Computed values

Q: What does r²SCAN give for PdPb2 in I4/mcm?
A: The total spin moment per formula unit is 0.00 μB.

Task: estimate the r2SCAN+rVV10 result for Ga₄Te₅S in Pmm2.
Answer: magnetic moment per formula unit 0.00 μB

Task: estimate the PBE result for NiCo2Si in Fm-3m.
Answer: magnetic moment per formula unit 2.08 μB

Q: What does PBE give for Ti₆Ru₅Cu₃ in P4/mmm?
A: The magnetic moment is 0.00 μB/formula unit.

Q: What does r²SCAN give for KRuV₂O₈ in C2/m?
A: The magnetic moment is 0.00 μB/formula unit.

Task: estimate the PBEsol result for MgVF5 in C2/c (remark: other calculations of this phase find no net moment).
Answer: total magnetization 2.00 μB per formula unit

Task: estimate the HSE06 result for CoPd3 in Pm-3m.
Answer: net magnetic moment 3.35 μB per formula unit

Q: What does r²SCAN give for Ba2CrMn3P4 in P42/mcm (remark: the magnetic order is undecided)?
A: The net magnetic moment is 0.00 μB per formula unit.